Computed values

Hf3Ge2(110) (P4/mbm) grown on ScAl3N4(010) (Cm) [wurtzite (11-20)] | r²SCAN+rVV10 (remark: this method failed a lab check: work of separation) | separation work 2.32 J m-2
P63/mcm Hf5Si3(0001) on P-3m1 PdTe2(0001) | r²SCAN+rVV10 | separation work 2.65 J m-2 | minimum atom–atom distance between film and substrate 2.74 angstrom | contact potential difference V_CPD -1.64 eV
Hf-ended SrHfO3(010) (orthorhombic perovskite type)/Ag(111) interface | r²SCAN+rVV10 (remark: this method failed a lab check: a work of adhesion's change between two substrates) | ideal work of separation (W_sep) 0.92 J m-2 | adhesion energy Wad (capped at twice the metal's surface energy) 0.92 J m-2 | wetting angle 105 degrees
MoP2(010) (Cmc21) grown on InGaN2(100) (Pmc21) [wurtzite (11-20)] | r²SCAN+rVV10 (remark: this method failed a lab check: work of separation) | separation work 1.92 J m-2